Calculated properties

Cu1 F6 Zn1 [R-3]; r2SCAN meta-GGA (remark: without LO-TO splitting); highest-frequency Γ mode without LO–TO splitting 562 cm-1
Ni5 Ta1(100) surface [C2/m], d_slab = 7.6 Å; HSE12s; E_vac − EF 4.55 eV
Fe1 Ga1 Rh1 Ta1 [F-43m]; r2SCAN meta-GGA; per-atom electron population of the occupied Ga(4s) states 1.1; band center ε_4s − EF of occupied Ga states -7.83 eV; per-atom electron population of the occupied Ga(4p) states 2.6; band center ε_4p − EF of occupied Ga states -3.85 eV
Ag6 P2 Sr1 [P4/mmm]; r2SCAN meta-GGA; per-atom electron population of the occupied Ag(4d) states 9.9; band center ε_4d − EF of occupied Ag states -4.75 eV; per-atom electron population of the occupied P(3p) states 4.1; band center ε_3p − EF of occupied P states -3.61 eV
stannite CuZn2InS4 [I-42m], Mn on In's site; the study of a defect (r2SCAN, against HSE06's band edges); mid-gap defect formation energy in the most favourable chemical-potential limit 0.08 eV
F1 P5 Sr8 [I-4], mobile holes (h⁺); r2SCAN+SOC; Seebeck coefficient S at T = 300 K and doping concentration 1e+18 cm⁻³ 546 μV K⁻¹; Seebeck coefficient S at T = 300 K and doping concentration 1e+19 cm⁻³ 351 μV K⁻¹; Seebeck coefficient S at T = 300 K and doping concentration 1e+20 cm⁻³ 171 μV K⁻¹; Seebeck coefficient S at T = 300 K and doping concentration 1e+21 cm⁻³ 46 μV K⁻¹
C4H10SeSn [P21/c]; r2SCAN+rVV10; heat of formation -0.02 eV per atom
Zr6TeS17 [Pm]; r2SCAN+rVV10; heat of formation -1.37 eV per atom
Hg1 S3 Sn2 [I4/mmm]; DFT (PBEsol); volume 22.4 A^3/atom
Bi1 Si1 Te3 [P-31m]; r2SCAN+rVV10; per cent change in a-axis length for a unit-cell volume change of 1 per cent 0.16; % change in c per 1% change in cell volume 0.68
Li3 S6 U1 V2 [C2/m]; r2SCAN meta-GGA; 300 K effective density of valence-band states NV 2.3e+20 cm^-3; ΔE to next VB (same spin) 0.12 eV; separation of the valence-band edges of the two spin channels 1.65 eV
Au1 In3 Sr4 [P4/mmm]; r2SCAN meta-GGA; heat of formation -0.58 eV per atom